Simulation summary

TlI (111) [Cmcm] covered by Bi2GeO5 (110) [Cmc21]
functional: r2SCAN+rVV10 with HSE06 band edges
valence band offset (Bi2GeO5 relative to TlI): -1.15 eV
conduction band offset (Bi2GeO5 relative to TlI): 0.131 eV

Sc2CoGeSi (space group C2/m)
functional: PBEsol
shear modulus: 80 GPa
tensile modulus: 197 GPa

Mg2CdWN4 (space group Pmn21)
functional: r2SCAN
E_above_hull: 45 meV per atom
cohesive energy per atom: 4.72 eV atom⁻¹
density ρ: 6.10 g/cc
formation enthalpy with spin-orbit coupling: -0.757 eV atom⁻¹

NbWCr4 (space group F-43m)
functional: r2SCAN
absolute value of the spin moment μ_S at the Cr site (SOC included): 0.11 μ_B
total m_s (with SOC): 0.53 μB per formula unit

Ba4Pa3VO12 (space group Im-3m)
functional: r2SCAN
calculated bandgap energy: 0.00 eV

CaYNi4In2 (space group Pmm2)
functional: r2SCAN
mean Bader charge on calcium atoms: 1.31 e
mean Bader charge on yttrium atoms: 1.60 e
mean Bader charge on nickel atoms: -0.49 e
mean Bader charge on indium atoms: -0.47 e

In2SnTe(101) slab (space group I-42d), terminated by half a layer of In over Te
functional: r2SCAN+rVV10
position of filled surface states above the valence band edge: 0.11 eV
azimuthally averaged tensile surface stress: 1.0 N/m

Y5Co2Bi (space group I4/mcm)
functional: r2SCAN
number of 6p electrons per bismuth atom in filled states: 3.9
centroid of the occupied Bi 6p PDOS (E_F = 0): -2.97 eV